First-principles data

## lead in I4_1/amd, No. 141
PBEsol results
volume of the unit cell: 124.4 Å³
number of atoms in the cell: 4
volume per atom: 31.11 Å³

## Mn2TiO5 in P-1, No. 2
HSE06 results
volume of the unit cell: 170.6 Å³
number of formula units Z: 2

## potassium ferrate(V) in I-42m, No. 121
PBE results
volume of the unit cell: 330.4 Å³
number of atoms in the cell: 16

## thiospinel CuTi2S4 in Fd-3m, No. 227
GFN1-xTB (tight binding) results
volume of the unit cell (56 atoms): 1000 Å³